Calculated properties

Task: estimate the DFT (r2SCAN) result for CaAgIn3 (space group #11).
Answer: energy above the convex hull 52 meV/atom, cohesive energy (E_coh) 2.76 eV atom⁻¹, total DOS at the Fermi energy 0.32 per eV per atom, band-structure Sommerfeld coefficient γ_band 3.85 mJ/(mol K²) and density ρ 6.57 g/cm^3

Task: estimate the r2SCAN+rVV10 result for InAl2As3 (space group Cc).
Answer: C_V at 50 K 38.4 J/(mol K), C_V at 100 K 79.2 J/(mol K), C_V at 200 K 121.2 J/(mol K), C_V at 298 K 135.0 J/(mol K), C_V at 600 K 145.8 J/(mol K) and C_V at 1000 K 148.2 J/(mol K)

Task: estimate the DFT (r2SCAN) result for Ti6Ni7Ga16 (space group #225).
Answer: energy above the convex hull 36 meV/atom, cohesive energy (E_coh) 4.11 eV atom⁻¹, total DOS at the Fermi energy 0.30 per eV per atom, band-structure Sommerfeld coefficient γ_band 20.9 mJ/(mol K²) and density ρ 7.41 g/cm^3

Q: What does PET-OMAD-S (machine-learned potential) give for CuGa3P2Se2 (space group #115)?
A: The lowest zone-centre optic mode frequency (negative when imaginary) is 62.54 cm^-1, the average linear thermal expansion coefficient at room temperature is 6.740 10⁻⁶/K, the thermodynamic Grüneisen parameter γ_th at room temperature is 0.814, the heat capacity at constant pressure (300 K) is 183.28 J/(mol K) and the entropy at 298.15 K is 252.56 J/(mol K).

Task: estimate the DFT (r2SCAN) result for LaMn2Ge2 (space group I4/mmm).
Answer: energy above the convex hull 0.0 meV/atom, total DOS at the Fermi energy 0.42 per eV per atom, band-structure Sommerfeld coefficient γ_band 5.00 mJ/(mol K²) and density ρ 6.63 g/cm^3

Q: What does DFT (r2SCAN) give for SrMg4Cu2 (space group #136)?
A: The energy above the convex hull is 45 meV/atom, the cohesive energy (E_coh) is 2.41 eV atom⁻¹, the total DOS at the Fermi energy is 0.45 per eV per atom, the band-structure Sommerfeld coefficient γ_band is 7.42 mJ/(mol K²) and the density ρ is 3.37 g/cm^3.

Task: estimate the DFT (r2SCAN) result for LaMgCuIn (space group #216).
Answer: energy above the convex hull 138 meV/atom, cohesive energy (E_coh) 3.27 eV atom⁻¹, total DOS at the Fermi energy 0.41 per eV per atom, band-structure Sommerfeld coefficient γ_band 3.88 mJ/(mol K²) and density ρ 6.03 g/cm^3

Task: estimate the DFT (r2SCAN) result for Ca2Ta2O7 (space group Fd-3m).
Answer: S_vib at 50 K 16 J/(mol K), S_vib at 100 K 60 J/(mol K), S_vib at 200 K 154 J/(mol K), S_vib at 298 K 232 J/(mol K), S_vib at 600 K 398 J/(mol K) and S_vib at 1000 K 532 J/(mol K)

Task: estimate the DFT (r2SCAN) result for La2ZnTi2O8 (space group P-4m2).
Answer: S_vib at 50 K 17 J/(mol K), S_vib at 100 K 66 J/(mol K), S_vib at 200 K 178 J/(mol K), S_vib at 298 K 270 J/(mol K), S_vib at 600 K 469 J/(mol K) and S_vib at 1000 K 628 J/(mol K)

Q: What does PBEsol+DMFT give for WMo2SnS8 (space group #6)?
A: The Sommerfeld coefficient γ is 3.46 mJ/(mol K²).

Q: What does r2SCAN+rVV10 give for (Ta2O5)0.212(TeO2)0.788 glass (remark: a learned potential made the glass)?
A: The phonon entropy at room temperature is 2.69 k_B per atom and the zero-point energy is 65.5 meV/atom.

Q: What does r2SCAN+rVV10 give for (ZnO)0.724(In2O3)0.149(SnO2)0.126 glass (remark: a learned potential made the glass)?
A: The phonon entropy at room temperature is 2.77 k_B per atom and the zero-point energy is 59.0 meV/atom.

Task: estimate the r2SCAN+U result for Bi2CoO6 (space group #136).
Answer: energy above the convex hull 44 meV/atom, total DOS at the Fermi energy 0.14 per eV per atom, band-structure Sommerfeld coefficient γ_band 2.88 mJ/(mol K²), density ρ 8.30 g/cm^3 and ΔH_f (incl. SOC) -0.989 eV atom⁻¹

Task: estimate the PBEsol+DMFT result for the (100) surface of Co4Ni (space group #12) (thickness t = 10.6 Å).
Answer: Sommerfeld coefficient γ 90.05 mJ/(mol K²)

Q: What does PBEsol+DMFT give for TiAu2 (space group #191)?
A: The Sommerfeld coefficient γ is 5.529 mJ/(mol K²).

Q: What does DFT (r2SCAN) give for Mn2C (space group #162)?
A: The energy above the convex hull is 37 meV/atom, the cohesive energy (E_coh) is 4.73 eV atom⁻¹, the total DOS at the Fermi energy is 0.58 per eV per atom, the band-structure Sommerfeld coefficient γ_band is 4.08 mJ/(mol K²) and the density ρ is 6.50 g/cm^3.

Q: What does DFT (r2SCAN) give for Sc2SnS (space group R3m)?
A: The energy above the convex hull is 79 meV/atom, the cohesive energy (E_coh) is 4.92 eV atom⁻¹, the total DOS at the Fermi energy is 0.56 per eV per atom, the band-structure Sommerfeld coefficient γ_band is 5.32 mJ/(mol K²), the density ρ is 4.82 g/cm^3 and the ΔH_f (incl. SOC) is -1.354 eV atom⁻¹.

Q: What does DFT (r2SCAN) give for Hf2Co12B7 (space group P-6)?
A: The energy above the convex hull is 84 meV/atom, the cohesive energy (E_coh) is 5.67 eV atom⁻¹, the total DOS at the Fermi energy is 0.44 per eV per atom, the band-structure Sommerfeld coefficient γ_band is 21.6 mJ/(mol K²), the density ρ is 9.64 g/cm^3 and the ΔH_f (incl. SOC) is -0.305 eV atom⁻¹.

Task: estimate the DFT (r2SCAN) result for Sr2Cu2Ga (space group #71).
Answer: energy above the convex hull 45 meV/atom, cohesive energy (E_coh) 3.04 eV atom⁻¹, total DOS at the Fermi energy 0.59 per eV per atom, band-structure Sommerfeld coefficient γ_band 6.90 mJ/(mol K²) and density ρ 5.11 g/cm^3

Task: estimate the DFT (r2SCAN) result for Hf2Fe3Al (space group #194).
Answer: energy above the convex hull 0.0 meV/atom, cohesive energy (E_coh) 5.39 eV atom⁻¹, total DOS at the Fermi energy 0.49 per eV per atom, band-structure Sommerfeld coefficient γ_band 6.90 mJ/(mol K²), density ρ 10.31 g/cm^3 and ΔH_f (incl. SOC) -0.340 eV atom⁻¹

Q: What does PBEsol+DMFT give for GdRhP (space group I41md)?
A: The Sommerfeld coefficient γ is 3.132 mJ/(mol K²).

Q: What does r2SCAN+U+rVV10 give for NaTl3Mn2Cl9 (space group #164)?
A: The energy above the convex hull is 42 meV/atom, the total DOS at the Fermi energy is 0.14 per eV per atom, the band-structure Sommerfeld coefficient γ_band is 5.0 mJ/(mol K²), the density ρ is 4.73 g/cm^3 and the ΔH_f (incl. SOC) is -1.380 eV atom⁻¹.

Task: estimate the r2SCAN+rVV10 result for Ge6Te83Se11 glass (at.%) (remark: a learned potential made the glass).
Answer: phonon entropy at room temperature 6.06 k_B per atom and zero-point energy 17.7 meV/atom

Q: What does DFT (r2SCAN) give for Pd12PtIn3 (space group #123)?
A: The energy above the convex hull is 23 meV/atom, the cohesive energy (E_coh) is 4.25 eV atom⁻¹, the total DOS at the Fermi energy is 0.94 per eV per atom, the band-structure Sommerfeld coefficient γ_band is 35.4 mJ/(mol K²), the density ρ is 12.01 g/cm^3 and the ΔH_f (incl. SOC) is -0.367 eV atom⁻¹.

Q: What does r2SCAN+U give for CsEuFeO3 (space group #63)?
A: The energy above the convex hull is 116 meV/atom, the total DOS at the Fermi energy is 0.42 per eV per atom, the band-structure Sommerfeld coefficient γ_band is 5.88 mJ/(mol K²) and the density ρ is 5.46 g/cm^3.

Task: estimate the DFT (r2SCAN) result for Y3Rh3Ga8 (space group Immm).
Answer: C_V at 50 K 109 J/(mol K), C_V at 100 K 239 J/(mol K), C_V at 200 K 315 J/(mol K), C_V at 298 K 333 J/(mol K), C_V at 600 K 344 J/(mol K) and C_V at 1000 K 347 J/(mol K)

Q: What does DFT (r2SCAN) give for Zr5GaGe3 (space group #193)?
A: The energy above the convex hull is 45 meV/atom, the cohesive energy (E_coh) is 5.60 eV atom⁻¹, the total DOS at the Fermi energy is 0.55 per eV per atom, the band-structure Sommerfeld coefficient γ_band is 11.70 mJ/(mol K²) and the density ρ is 7.22 g/cm^3.

Task: estimate the PBEsol+DMFT result for Fe6GaGe (space group #187) ((0001) biaxial strain, ε_∥ = -3%, ε_⊥ = 0).
Answer: Sommerfeld coefficient γ 180.00 mJ/(mol K²)

Task: estimate the DFT (r2SCAN) result for Y2Co3Si5 (space group #72).
Answer: energy above the convex hull 0.0 meV/atom, cohesive energy (E_coh) 5.28 eV atom⁻¹, total DOS at the Fermi energy 0.46 per eV per atom, band-structure Sommerfeld coefficient γ_band 10.8 mJ/(mol K²) and density ρ 5.60 g/cm^3

Q: What does DFT (r2SCAN) give for MgHfGa6 (space group #123)?
A: The energy above the convex hull is 74 meV/atom, the cohesive energy (E_coh) is 3.33 eV atom⁻¹, the total DOS at the Fermi energy is 0.35 per eV per atom, the band-structure Sommerfeld coefficient γ_band is 6.64 mJ/(mol K²), the density ρ is 7.58 g/cm^3 and the ΔH_f (incl. SOC) is -0.191 eV atom⁻¹.

Q: What does DFT (r2SCAN) give for BaSrAl2Si2 (space group P-3m1)?
A: The energy above the convex hull is 1 meV/atom, the cohesive energy (E_coh) is 3.86 eV atom⁻¹, the total DOS at the Fermi energy is 0.42 per eV per atom, the band-structure Sommerfeld coefficient γ_band is 5.94 mJ/(mol K²) and the density ρ is 3.51 g/cm^3.

Q: What does DFT (r2SCAN) give for Ta5Nb4Au (space group #123)?
A: The energy above the convex hull is 48 meV/atom, the cohesive energy (E_coh) is 6.91 eV atom⁻¹, the total DOS at the Fermi energy is 0.99 per eV per atom, the band-structure Sommerfeld coefficient γ_band is 23.4 mJ/(mol K²), the density ρ is 13.63 g/cm^3 and the ΔH_f (incl. SOC) is -0.031 eV atom⁻¹.